Computed values

Tl2SnF6 (P-3m1) was studied in r2SCAN meta-GGA, where its unit cell volume (Z = 1) equals 151.7 Å³ and its volume per atom equals 16.86 Å³.
Within SevenNet-l3i5 (machine-learned potential), Ag2PdSn (Pm) is found to have a volume of the unit cell (Z = 2) of 146.2 Å³.
Within rVV10, Pt2SSe2Te (P3m1) is found to have a volume of the conventional unit cell of 138.6 Å³ and a number of formula units Z of 1.
CaZrIrAl (F-43m) was studied in HSEsol, where its cell volume equals 282.0 Å³ and its number of formula units Z equals 4.
CsCrAs2S7 (C2) was studied in DFT (PBEsol) (remark: not the ground state), where its unit cell volume (22 atoms) equals 589.8 Å³.
Within r2SCAN meta-GGA, delta-AuSn (P63/mmc) is found to have a unit-cell volume (Z = 2) of 92.04 Å³.
Within r2SCAN+D3(BJ)-ATM, AsGaSe2Te (R3m) is found to have a unit-cell volume (hexagonal axes) of 360.8 Å³ and a number of formula units Z of 3.
bcc Rb was studied in PBE0, where its unit cell volume (2 atoms) equals 188.5 Å³.
Within DFT (PBEsol), ordered Hf0.25Zr0.25Ti0.5Se2 (C222) is found to have a unit cell volume (24 atoms) of 559.1 Å³ and a volume per atom of 23.29 Å³.
Within DFT (PBEsol), Cr3Pd4 (I4/mmm) is found to have a unit-cell volume of 183.6 Å³, a number of formula units Z of 2 and a volume per atom of 13.11 Å³.
CsRbKAt3 (C2/m) was studied in HSE06 hybrid DFT, where its volume of the unit cell equals 1342 Å³, its number of atoms in the cell equals 24 and its volume per atom equals 55.90 Å³.
In2GaP3 (I-4m2) was studied in r2SCAN meta-GGA, where its cell volume (Z = 2) equals 285.7 Å³.
NiCu4In (P6/mmm) was studied in r2SCAN meta-GGA, where its unit-cell volume equals 77.28 Å³ and its number of formula units Z equals 1.
Within r2SCAN meta-GGA, Ti4PdAg3 (P4/mmm) is found to have a unit-cell volume of 131.1 Å³ and a number of formula units Z of 1.
rock-salt RbCl (Fm-3m) was studied in revPBE+D3(BJ), where its unit cell volume (8 atoms) equals 299.4 Å³ and its volume per atom equals 37.43 Å³.
Within DFT (PBEsol), CaNiO2 (P4/mmm) is found to have a unit-cell volume of 44.51 Å³, a number of formula units Z of 1 and a volume per atom of 11.13 Å³.